Crystal	Space group	System	Functional	Result
tetragonal NbRh3Zn2	#123	-	r²SCAN	CIELAB lightness L* 76; a* 0.00; CIELAB yellow-blue coordinate b* 0.00; C* 0.00
orthorhombic Li2CdSiS4	#31	P incorporated on the Si sublattice	r2SCAN with HSE06 band edges	emission linewidth at 300 K for hole capture by the -1 charge state 0.68 eV
RbEuPO4	Pnma	-	HSE	calculated electronic band gap 3.6 eV
NaCuPd2F8	C2/m	-	r2SCAN+U	EFG tensor eigenvalue Vzz for Na 1.08 ×10²¹ V/m²; EFG asymmetry parameter η at the Na site 0.69; magnitude of e²qQ/h at the Na site 2.70 MHz; highest nuclear quadrupole resonance frequency of sodium 1.45 MHz; EFG tensor eigenvalue Vzz for Cu 27.8 ×10²¹ V/m²; EFG asymmetry parameter η at the Cu site 0.17